First-principles data

AgAuTe2 in Immm
functional: r2SCAN+rVV10
resistivity times mean free path along worst axis: 31.4 ×10⁻¹⁶ Ω m²

LaYFe2Ge4 in No. 6
functional: r2SCAN
resistivity times mean free path along worst axis: 39.5 ×10⁻¹⁶ Ω m²

Sc6GeTe5 in No. 12
functional: r2SCAN
resistivity times mean free path along worst axis: 24.8 ×10⁻¹⁶ Ω m²

ScCo2Si2 in No. 139
functional: r2SCAN
resistivity times mean free path along worst axis: 17.8 ×10⁻¹⁶ Ω m²